{"formula": "Ag₂F₃", "sg": "R3̄c, rhombohedral", "xc": "r²SCAN", "V/N [Å3/atom]": 15}
{"formula": "RhNiAg₂F₈", "sg": "P2/m, monoclinic", "case": "temperature: 300 K", "xc": "r²SCAN+U", "50% quantile of the κ_L-weighted phonon frequency distribution for a 100 nm grain size [cm⁻¹]": 52, "90% quantile of the κ_L-weighted phonon frequency distribution for a 100 nm grain size [cm⁻¹]": 236}